First-principles data

## KNbO3 (potassium metaniobate) [P4mm], +2% uniaxial strain along [001]
DFT-PBEsol results
frequency of the lowest Γ-point optical mode (negative values denote imaginary frequencies): -51.04 cm^-1
relative permittivity εr (electronic contribution, averaged over directions): 5.513
orientationally averaged refractive index in the long-wavelength limit: 2.348
optical anisotropy Δn (ne − no): -0.279
experiment: unstrained KNbO3 (Amm2): electronic permittivity 4.69, size of the birefringence 0.1478 (single crystal); unstrained KNbO3 (amorphous): refractive index 2.119 (barrier layer amorphised by He ion implantation, waveguide mode profiling)

## W2VNb [Cmmm]
MACE-MPA-0 (machine-learned potential) results
frequency of the lowest Γ-point optical mode (negative values denote imaginary frequencies): 88.56 cm^-1

## Au2BrI [P42cm]
HSE06+D3(BJ) results
remark: doubtful: it relaxed to a cell whose proportions differ from the given one's by over 8%
frequency of the lowest Γ-point optical mode (negative values denote imaginary frequencies): 23.62 cm^-1

## GaRh2Zn [Fm-3m]
hybrid DFT (HSE06) results
frequency of the lowest Γ-point optical mode (negative values denote imaginary frequencies): 198.0 cm^-1

## Sn2Cd2P3Sb [C2], +1.5% biaxial strain in the (010) plane
DFT (r2SCAN) results
frequency of the lowest Γ-point optical mode (negative values denote imaginary frequencies): 52.19 cm^-1

## Au5Mn [Cmmm]
PET-OMat-S (machine-learned potential) results
frequency of the lowest Γ-point optical mode (negative values denote imaginary frequencies): 56.34 cm^-1

## AgInAt4 [I-4]
PET-MAD-S 1.6 (machine-learned potential) results
frequency of the lowest Γ-point optical mode (negative values denote imaginary frequencies): 26.07 cm^-1

## AlNiCo2 [P4/mmm]
DFT (r2SCAN) results
frequency of the lowest Γ-point optical mode (negative values denote imaginary frequencies): 182.3 cm^-1

## NiScLiSi [F-43m], -1.2% biaxial strain in the (001) plane
hybrid DFT (HSE06) results
frequency of the lowest Γ-point optical mode (negative values denote imaginary frequencies): 216.9 cm^-1

## In2Pd2AgNi [P3m1]
hybrid DFT (HSE06) results
frequency of the lowest Γ-point optical mode (negative values denote imaginary frequencies): 77.05 cm^-1

## PbSiO4 [P2/c]
DFT-PBEsol results
frequency of the lowest Γ-point optical mode (negative values denote imaginary frequencies): 96.15 cm^-1
lattice thermal conductivity at 300 K, averaged over x, y and z: 10.17 W/(m K)
Tr(κL)/3 at 300 K with zero isotopic mass variance: 10.21 W/(m K)

## antiperovskite InSc3N, -2% uniaxial strain along [111]
DFT (r2SCAN) results
frequency of the lowest Γ-point optical mode (negative values denote imaginary frequencies): 153.0 cm^-1

## BiCoRh2 [I4/mmm]
SevenNet-l3i5 (machine-learned potential) results
frequency of the lowest Γ-point optical mode (negative values denote imaginary frequencies): 114.0 cm^-1

## A15 V3Ir [Pm-3n], +3.6% biaxial strain in the (111) plane, other dimensions held
DFT-PBEsol results
frequency of the lowest Γ-point optical mode (negative values denote imaginary frequencies): 123.0 cm^-1

## ZnMg3S3Te [R3m], on the lattice of Cd3ZnS3Te
DFT (r2SCAN) results
frequency of the lowest Γ-point optical mode (negative values denote imaginary frequencies): 85.08 cm^-1

## Mo2VRh [P4/mmm]
PET-OMat-S (machine-learned potential) results
frequency of the lowest Γ-point optical mode (negative values denote imaginary frequencies): 130.4 cm^-1